Simulation summary

Sr4PS2 (space group Cmcm)
functional: r2SCAN+rVV10
elastic modulus c11: 92.9 GPa
elastic modulus c12: 28.3 GPa
elastic modulus c13: 21.0 GPa
elastic modulus c22: 70.2 GPa
elastic modulus c23: 27.2 GPa
elastic modulus c33: 74.0 GPa

C₂₆H₃₆Cd₂N₂S₆ (space group P1̄, triclinic)
functional: r2SCAN+rVV10
elastic modulus c11: 26.8 GPa
elastic modulus c12: 6.0 GPa
elastic modulus c13: 8.1 GPa
elastic modulus c22: 18.9 GPa
elastic modulus c23: 11.6 GPa
elastic modulus c33: 18.1 GPa

MgZrAu₂Zn₂ (space group P3̄m1, trigonal)
functional: DFT (r2SCAN)
elastic modulus c11: 201 GPa
elastic modulus c12: 103 GPa
elastic modulus c13: 52.0 GPa
elastic modulus c33: 130 GPa
elastic modulus c44: 28.5 GPa
elastic modulus c14: 1.4 GPa

YBiO₃ (space group C2/c, monoclinic)
functional: DFT (r2SCAN)
elastic modulus c11: 130 GPa
elastic modulus c12: 27.9 GPa
elastic modulus c13: 61.0 GPa
elastic modulus c22: 93.3 GPa
elastic modulus c23: 44.7 GPa
elastic modulus c33: 164 GPa